Simulation summary

Calculations on TiCu3S4 (P-43m, No. 215) with r²SCAN yield a formation energy of -0.74 eV per atom.
With LDA, we obtain for NaK5O2Po (P4/mmm, No. 123) a formation energy of -1.11 eV per atom.
With r²SCAN, we obtain for TaSr5N5 (Pbcm, No. 57) a formation energy of -1.13 eV per atom.
Calculations on HfCo2Al5 (I4/mmm) with GGA-PBEsol yield a formation energy of -0.52 eV per atom.
With r2SCANh, we obtain for In2AgLa3Se8 (I-42d, No. 122) a formation energy of -1.55 eV per atom.
With PET-OMat-S (machine-learned potential), we obtain for RhAl2 (C2/m, No. 12) a formation energy of -0.62 eV per atom.
With r²SCAN, we obtain for MgRbP (P4/nmm, No. 129) a formation energy of -0.78 eV per atom.
With r²SCAN, we obtain for Li3RbS2 (C2/m, No. 12) a formation energy of -1.43 eV per atom.
With SevenNet-l3i5 (machine-learned potential), we obtain for NiCo5V2 (I4/mmm, No. 139) a formation energy of -0.20 eV per atom.
With r²SCAN, we obtain for NbWTiC3 (Cm) a formation energy of -0.24 eV per atom.
Calculations on Ti3Ta2NbGe4 (Amm2) with OFR2 (remark: doubtful: it includes the strain energy of another functional's geometry) yield a formation energy of -0.59 eV per atom.
With r²SCAN, we obtain for SnCdCu2Se3Te (Ama2, No. 40) a formation energy of -0.39 eV per atom.
With r²SCAN, we obtain for Mn7Co5Po2 (Amm2) a formation energy of -0.12 eV per atom.
Calculations on Fe3Pb4O8Cl (P4/mmm, No. 123) with r2SCAN+U yield a formation energy of -1.50 eV per atom.
Experimentally, K2O (Fm-3m) has a formation enthalpy of -363 kJ/mol, or -1.25 eV/atom (cubic). Calculations on antifluorite potassium oxide with r2SCAN+D4 yield a formation energy of -1.19 eV per atom.
Calculations on MgAgPO4 (I-4, No. 82) with r²SCAN yield a formation energy of -2.21 eV per atom.
Calculations on Ca2CN2F2 (P-3m1, No. 164) with HSE06+D3 yield a formation energy of -2.33 eV per atom.
With r2SCAN+rVV10, we obtain for Ta2CuS6 (C2/m, No. 12) a formation energy of -0.87 eV per atom.
Calculations on silver bismuth telluride (P4/mmm, No. 123) with vdW-DF-cx yield a formation energy of 0.03 eV per atom.
Measurements on GaP (F-43m) find a formation enthalpy of -24.4 kcal/mol, or -0.529 eV/atom (sphalerite, 298 K, dissociation pressure). Calculations on zinc-blende GaP (F-43m) with r²SCAN yield a formation energy of -0.53 eV per atom.
With HSE06, we obtain for SnPtBaSi2 (I4mm, No. 107) a formation energy of -0.64 eV per atom.
Calculations on a substitutionally disordered alloy of Nb0.5V0.5Al3 (I4/mmm, No. 139) with r²SCAN yield a formation energy of -0.40 eV per atom.
With r2SCAN+rVV10, we obtain for LiNa2Br3 (C2/m, No. 12) a formation energy of -1.77 eV per atom.
Calculations on Ti4CuHg3 (I4/mmm) with RPA@PBEsol (remark: doubtful: it includes the strain energy of another functional's geometry) yield a formation energy of -0.07 eV per atom.
With GGA-PBEsol, we obtain for Ca6AlSnO2 (Fm-3m) a formation energy of -1.51 eV per atom.
With LDA, we obtain for CuSi (F-43m, No. 216) a formation energy of 0.67 eV per atom.
Experiment gives MgLa (Pm-3m) a formation enthalpy of -4.3 kcal/mol (298 K). With B3LYP, we obtain for B2 MgLa a formation energy of -0.17 eV per atom.
With r²SCAN, we obtain for Mg2Gd2CaSi3O12 (I41/acd, No. 142) a formation energy of -3.35 eV per atom.
With r²SCAN, we obtain for Sr3Au4Si4 (Immm) a formation energy of -0.63 eV per atom.
Calculations on Ta3NpCs2O12 (R-3m, No. 166) with r²SCAN yield a formation energy of -2.90 eV per atom.
With HSE06, we obtain for mercury indium selenide (I-4, No. 82) a formation energy of -0.58 eV per atom.
Calculations on SrRaSi (Pnma, No. 62) with r²SCAN yield a formation energy of -0.40 eV per atom.